Simulation summary

Q: What does PBE give for Ag Σ5(310) with B?
A: The specific grain-boundary energy is 0.251 J/m², the work per unit area to separate the interface into two free surfaces is 1.53 J/m², the segregation energy of the least strongly bound solute atom is -0.469 eV and the GB excess volume is 0.597 angstrom.

Q: What does VASP (PBEsol) give for W Σ5(310) with two B?
A: The specific grain-boundary energy is -2.42 J/m², the GB embrittlement potency is -0.979 eV per solute and the GB excess volume is 0.463 angstrom.